Calculated properties

[r2SCAN with spin–orbit coupling] Hf3Ni4Sb4 [I-42m, #121], negative charge carriers (e⁻) (remark: The undoped crystal's own electrons and holes change the coefficient by 10 μV/K or more up to 10¹⁸ per cm³ at 600 K and up to 10¹⁹ at 900 K, and the second set's often at heavier doping and lower temperature too. Those values hang on the gap, and on giving electrons and holes the same relaxation time. HSE06 gives these bands a gap of 0.84 eV): max. power factor/τ (T = 300 K) = 14 ×10¹⁰ W/(m K² s), max. power factor/τ (T = 600 K) = 40 ×10¹⁰ W/(m K² s), max. power factor/τ (T = 900 K) = 72 ×10¹⁰ W/(m K² s)
[r2SCAN] RbLi6(BO3)2F [Pnma]: shear modulus G = 29.6 GPa, Young's modulus of elasticity = 75.4 GPa, negative ratio of transverse to axial strain = 0.27, ρ = 2.56 g cm⁻³, bulk modulus under hydrostatic loading = 53.4 GPa, AU = 1.3
[r2SCAN] AsO4Ta [Pnna, #52]: average net Bader charge per Ta atom = 3.06 e, average net Bader charge per As atom = 1.86 e, average net Bader charge per O atom = -1.23 e
[r2SCAN] Au3Pd2Sn2 [C2/m, #12]: bare plasma frequency ωpl = 5.88 eV, RMS Fermi velocity = 9.72 ×10⁵ m/s, λ × ρ0 = 14.4 ×10⁻¹⁶ Ω m², plasma frequency along the direction where it is lowest = 5.26 eV, largest principal plasma frequency = 6.40 eV, ρλ product along the best axis = 12.1 ×10⁻¹⁶ Ω m²
[r2SCAN+U and HSE06] Al2FeO6Sn [P1, #1]: maximum polar LO phonon wavenumber = 778 cm^-1
[r2SCAN+U] AlMg14NiO16 [P4/mmm, #123]: electron effective mass = 0.37 mₑ
[r2SCAN] GeMnO [P1, #1]: Mn 3d projected DOS at the Fermi level (states/eV per Mn atom) = 0.25, Ge 4s projected DOS at the Fermi level (states/eV per Ge atom) = 0.060, Ge 4p projected DOS at the Fermi level (states/eV per Ge atom) = 0.36, O 2p projected DOS at the Fermi level (states/eV per O atom) = 0.099
[PET-OMat-S (machine-learned potential)] CTi2V [P63/mmc, #194]: enthalpy of formation = -0.33 eV atom⁻¹